DFT results

- alpha-cadmium diphosphide: DFT-r2SCAN Frohlich mass (hole) 0.62 m_e, Frohlich mass (electron) 0.53 m_e
- monoclinic Sr(SCN)₂ (strontium thiocyanate) (C2/c, no. 15): DFT-r2SCAN Frohlich mass (hole) 2.1 m_e, Frohlich mass (electron) 2.0 m_e
- monoclinic FeAsTe (P2₁/c, no. 14): DFT-r2SCAN Frohlich mass (hole) 1.2 m_e, Frohlich mass (electron) 2.3 m_e